Calculated properties

Within r²SCAN+rVV10, SrLaAgTe₃ in P2₁/m is found to have a gap slope with pressure of -48.3 meV/GPa, a theoretical gap slope with log volume of 1.76 eV, a theoretical least direct gap slope with log volume of 1.52 eV and a hydrostatic bulk modulus of 36.4 GPa.
ScPdP in Pnma was studied in DFT-r2SCAN, where its field gradient Vzz (Sc) equals 0.83 ×10²¹ V/m², its field gradient's asymmetry (Sc) equals 0.77, its quadrupole coupling size (Sc) equals 4.42 MHz, its highest NQR line (Sc) equals 0.888 MHz, its field gradient Vzz (P) equals 3.99 ×10²¹ V/m² and its field gradient's asymmetry (P) equals 0.26.
Within r²SCAN+rVV10, a (001)-oriented surface of AgIn₃P₂Se₂ in P-4m2 (a half-occupied layer of Ag termination above Se) is found to have a tensile surface stress averaged over directions of 0.1 N/m.
Within r²SCAN+rVV10, R-3m CuCrO2(1-102) on C2/m Ga2O3(100), fit 2 is found to have a work of separation of 1.70 J/m², a shortest distance across of 1.91 Å and an interface dipole of 0.272 eV.